We ran DFT (r2SCAN) on Zr5Co (Cmmm) and found that its unit cell volume is 250.1 Å³ and its number of formula units Z is 2. We ran SevenNet-0 (machine-learned potential) on Pb₂SnZnTe₄ (R3̄m, rhombohedral) and found that its unit cell volume (hexagonal axes, 24 atoms) is 758.7 Å³. We ran r2SCAN+rVV10 on Tl₂TiBr₂Cl₄ (C2/m, monoclinic) and found that its unit cell volume (18 atoms) is 484.0 Å³ and its volume per atom is 26.89 Å³. When Hg₂SeTe (P3m1, trigonal) is calculated with DFT (PBEsol), the volume of the conventional unit cell is 127.4 Å³ and the number of formula units Z is 1. When BaLaZn₂Sn₂ (P3̄m1, trigonal) is calculated with DFT (r2SCAN), the unit cell volume is 173.8 Å³, the number of formula units Z is 1 and the volume per atom is 28.97 Å³. When ordered In₀.₂Ga₀.₈Bi (I4̄m2, tetragonal) is calculated with DFT (PBEsol), the volume of the unit cell (20 atoms) is 659.1 Å³. We ran DFT (r2SCAN) on Ta₂MoSn (P4/nmm, tetragonal) and found that its cell volume is 151.8 Å³ and its number of atoms in the cell is 8. We ran DFT (PBE) on AgCd₂GaS₄ (Pmn2₁, orthorhombic) and found that its cell volume V (16 atoms) is 385.4 Å³. We ran GFN1-xTB (tight binding) on ordered Sn₀.₂₅Ge₀.₅Si₀.₂₅ (I2₁2₁2₁, orthorhombic) and found that its conventional cell volume (16 atoms) is 406.6 Å³. When Nb4Co (Ibam) is calculated with DFT (PBEsol), the cell volume V (Z = 4) is 327.0 Å³. We ran hybrid DFT (HSE06) on Cd₆SnSiNF (F4̄3m, cubic) and found that its volume of the conventional unit cell (40 atoms) is 810.6 Å³. We ran DFT (r2SCAN) on MoPoTe (Pnma) and found that its volume of the conventional unit cell (Z = 4) is 337.9 Å³ and its volume per atom is 28.16 Å³. When PbSn2ZnSe4 (P2/m) is calculated with DFT (PBEsol), the conventional cell volume is 199.0 Å³ and the number of formula units Z is 1. We ran GAM on Mg₂ScAg₃ (P4/mmm, tetragonal) and found that its unit-cell volume (6 atoms) is 120.7 Å³. We ran PET-OMAD-S (machine-learned potential) on zinc blende CdTe (F4̄3m, cubic) and found that its unit cell volume is 274.1 Å³ and its number of formula units Z is 4. We ran DFT (PBEsol) on MgSnS₂ (P4/mmm, tetragonal) and found that its conventional cell volume is 84.91 Å³ and its number of atoms in the cell is 4. When CoNi₄Al₅ (P4/mmm, tetragonal) is calculated with PET-OMat-S (machine-learned potential), the cell volume is 119.4 Å³, the number of formula units Z is 1 and the volume per atom is 11.94 Å³. When CaMg₃Sc₂Ag₆ (I4mm, tetragonal) is calculated with GAM, the unit cell volume is 514.1 Å³, the number of atoms in the cell is 24 and the volume per atom is 21.42 Å³. When ordered Sn₀.₅Ge₀.₅ (R3̄m, rhombohedral) is calculated with MACE-MPA-0 (machine-learned potential), the unit-cell volume (hexagonal axes) is 355.9 Å³ and the number of atoms in the cell is 12. When TiW₃Si₈ (Pmmm, orthorhombic) is calculated with HSE12s, the unit cell volume is 160.8 Å³, the number of atoms in the cell is 12 and the volume per atom is 13.40 Å³. When TiSbTe₄ (Cm, monoclinic) is calculated with r2SCAN+D4, the cell volume V is 712.1 Å³ and the number of formula units Z is 4. When Sr5Mn2InO10 (I4/mmm) is calculated with PBE+U, the volume of the conventional unit cell (Z = 2) is 516.2 Å³. We ran DFT (r2SCAN) on Pb₄Hg₂SeTe₅ (Cm, monoclinic) and found that its cell volume is 915.1 Å³, its number of formula units Z is 2 and its volume per atom is 38.13 Å³. When CuAu-type CuInTe₂ is calculated with DFT (PBEsol), the cell volume is 118.8 Å³ and the number of atoms in the cell is 4. We ran DFT (PBE) on PbSnO3 (C2/m) and found that its volume of the unit cell (20 atoms) is 301.5 Å³. When LiMg2AlO4 (I-42m) is calculated with AM05, the volume of the unit cell is 179.0 Å³ and the number of formula units Z is 2. We ran DFT (PBEsol) on PdAl (R3̄m, rhombohedral) and found that its cell volume V (hexagonal axes, Z = 3) is 86.91 Å³. We ran WC on La₃CuN (P4/mmm, tetragonal) and found that its cell volume V is 113.6 Å³, its number of formula units Z is 1 and its volume per atom is 22.73 Å³. When Cu₂TeCl₆ (R3̄, rhombohedral) is calculated with r2SCAN+rVV10, the unit cell volume (hexagonal axes, 27 atoms) is 634.2 Å³ and the volume per atom is 23.49 Å³. We ran r2SCAN+rVV10 on SiP (P6₃/mmc, hexagonal) and found that its cell volume (Z = 4) is 165.0 Å³. We ran DFT (PBEsol) on AuSbTe (C2/c) (remark: doubtful: it relaxed to a cell whose proportions differ from the given one's by over 8%) and found that its cell volume V (24 atoms) is 619.9 Å³. We ran DFT-LDA on Zr₈C₄O₃ (R3̄m, rhombohedral) and found that its unit-cell volume (hexagonal axes, Z = 3) is 579.1 Å³ and its volume per atom is 12.87 Å³.